Q: What does r2SCAN+rVV10 give for rubidium bismuth molybdate (RbBiMo2O8) in No. 15?
A: The volume of the conventional unit cell (48 atoms) is 807.8 Å³.

Task: estimate the MS0 result for Sc2Pd2Sn in P4/mbm.
Answer: volume of the conventional unit cell (Z = 2) 189.1 Å³

Task: estimate the optB88-vdW result for ordered WS0.25Te1.75 in No. 8.
Answer: volume of the conventional unit cell 629.9 Å³, number of atoms in the cell 24 and volume per atom 26.25 Å³

Task: estimate the r²SCAN result for Li3TaS4 in No. 186.
Answer: volume of the conventional unit cell (16 atoms) 356.3 Å³

Task: estimate the r2SCAN+rVV10 result for RbScF4 in No. 123.
Answer: volume of the conventional unit cell (Z = 1) 106.1 Å³

Task: estimate the HSE06 result for Ti3NbNi4 in No. 107.
Answer: volume of the conventional unit cell (Z = 2) 216.7 Å³

Task: estimate the PET-OMAD-S (machine-learned potential) result for WHfS4 in Cmmm.
Answer: volume of the conventional unit cell (Z = 2) 238.8 Å³

Task: estimate the LDA result for MnCdV2O7 in C2 (remark: not the ground state).
Answer: volume of the conventional unit cell 269.7 Å³ and number of atoms in the cell 22

Q: What does PBE give for palladium monosilicide (PdSi) in No. 129?
A: The volume of the conventional unit cell (4 atoms) is 58.10 Å³.

Q: What does PET-OMat-S (machine-learned potential) give for Cu2NiAl3 in No. 123?
A: The volume of the conventional unit cell is 76.59 Å³, the number of atoms in the cell is 6 and the volume per atom is 12.76 Å³.

Task: estimate the r²SCAN result for MgSb2 in No. 98.
Answer: volume of the conventional unit cell 375.4 Å³ and number of formula units Z 4

Q: What does MACE-MPA-0 (machine-learned potential) give for K2PbSe2O8 in R-3m?
A: The volume of the conventional unit cell (hexagonal axes, Z = 3) is 640.0 Å³.